Sb3AsN4O4 [#1]; PBEsol; mean electronic relative permittivity: 4.342; long-wavelength refractive index (mean over directions): 2.084
LuCuS2 [#156]; r2SCAN with spin–orbit coupling; undoped Seebeck coefficient (900 K): -157 μV/K